{"compound": "Ti3O2N2", "space_group": "Cmmm, #65", "method": "r2SCAN, for the best-conducting or the mean polarisation", "remark": "above a zero of ε1 at 2.09 eV that is too damped to count", "lowest plasmon energy for the electric field along the most conductive direction or averaged over directions [eV]": 12.48}
{"compound": "Ca9Pd", "space_group": "P63/mcm", "system": "wavelength: 633, thickness: 10", "method": "r2SCAN, for the best-conducting or the mean polarisation", "lowest plasmon energy for the electric field along the most conductive direction or averaged over directions [eV]": 4.02}
{"compound": "C40 TaGe2", "system": "wavelength: 633, thickness: 10", "method": "r2SCAN, for the best-conducting or the mean polarisation", "remark": "above a zero of ε1 at 0.74 eV that is too damped to count", "lowest plasmon energy for the electric field along the most conductive direction or averaged over directions [eV]": 19.71}
{"compound": "Sc4GeTe3", "space_group": "P2/c, #13", "method": "r2SCAN, for the best-conducting or the mean polarisation", "remark": "above a zero of ε1 at 1.14 eV that is too damped to count", "lowest plasmon energy for the electric field along the most conductive direction or averaged over directions [eV]": 16.41}
{"compound": "Bi3Sn3Zr10", "space_group": "P-62m, #189", "method": "r2SCAN+rVV10, for the best-conducting or the mean polarisation", "remark": "above a zero of ε1 at 1.21 eV that is too damped to count", "lowest plasmon energy for the electric field along the most conductive direction or averaged over directions [eV]": 16.72}
{"compound": "Zr7Al2MgN11", "space_group": "Cm, #8", "system": "wavelength: 555, thickness: 200", "method": "r2SCAN, for the best-conducting or the mean polarisation", "remark": "above a zero of ε1 at 1.73 eV that is too damped to count", "lowest plasmon energy for the electric field along the most conductive direction or averaged over directions [eV]": 15.58}
{"compound": "Ta9As", "space_group": "P4/nmm, #129", "method": "r2SCAN+rVV10, for the best-conducting or the mean polarisation", "remark": "above a zero of ε1 at 1.97 eV that is too damped to count", "lowest plasmon energy for the electric field along the most conductive direction or averaged over directions [eV]": 21.91}